Simulation summary

DFT-PBEsol gives the (110) Sr$_2$MgSn surface [Fm$\bar{3}$m] (film 11.3 angstroms in thickness) a γ$_{surf}$ of 0.6 J/m^2. DFT-r2SCAN predicts that H_i at the TiN(111)/4H-SiC(0001) interface (at a coverage of 3.05 × 10¹⁴ atoms cm⁻²) (remark: an idealized interface; this method failed its lab check on Si and Ge) has a change in n-type Schottky barrier height (doped − undoped) of -0.36 eV. r2SCAN+rVV10 predicts that amorphous Hf46La39Zr15 oxide (remark: a learned potential made the glass) has an optical dielectric constant of 4.34 and a static relative permittivity of 23.7. DFT-PBEsol predicts that MgGa2HfO6 [R3] has an elastic constant C$_{33}$ of 260.2 GPa, an elastic constant C$_{44}$ of 70.25 GPa, a ν$_H$ of 0.313, a polycrystalline P-wave velocity of 6.384 km s⁻¹, an aggregate shear-wave velocity V$_S$ of 3.328 km s⁻¹ and a Debye characteristic temperature from elastic data of 506.1 K. DFT-r2SCAN gives Pt3Cu2In [Cmmm] a N_5d(E$_F$) of Pt in states/(eV·Pt atom) of 0.30, a N_3d(E$_F$) of Cu in states/(eV·Cu atom) of 0.18, a N_5s(E$_F$) of In in states/(eV·In atom) of 0.052 and a N_5p(E$_F$) of In in states/(eV·In atom) of 0.21. r2SCAN+D4 predicts that BiSb [R3m] has a mean atomic volume of 33 Å³/atom. r2SCAN+rVV10 gives Cs$_2$NaAlAs$_2$ [Ibam] a mean atoms-in-molecules (AIM) basin volume for Cs of 38.9 Å^3, a mean atoms-in-molecules (AIM) basin volume for Na of 9.8 Å^3, a mean atoms-in-molecules (AIM) basin volume for Al of 8.2 Å^3 and a mean atoms-in-molecules (AIM) basin volume for As of 43.4 Å^3. r2SCAN+U gives Li4Fe2WTeO12 [P1] an electron density-of-states effective mass of 5.8 m_0, an effective density of states in the conduction band at 300 K of 3.5e+20 cm⁻³, a gap to the next-higher conduction band in the same spin channel of 0.03 eV, an effective hole mass of 3.3 m_0, an effective hole mass for density of states calculations of 5.8 m_0 and an effective DOS N$_v$ (T = 300 K) of 3.5e+20 cm⁻³. strained cells' stresses (r2SCAN) gives Ag$_2$MgGeO$_4$ [Pc] (temperature: 600, bands: hse06, carriers: electrons, doping: 19) an input longitudinal modulus for the AMSET calculation of 122 GPa. r2SCAN+rVV10 predicts that Tl$_3$Br$_7$F [Cm] has a m(F) of 0.03 μ_B. r2SCAN+rVV10 with HSE06 band edges gives lanthanum aluminate (10$\bar{1}$4) with a platinum(111) overlayer an E$_c$ − E$_F$ at the interface of 2.44 eV. DFT-r2SCAN gives Y13In2 [P-1] a distance between the nearest yttrium and indium atoms of 3.17 Å and an Y–Y nearest-neighbor distance of 3.32 Å.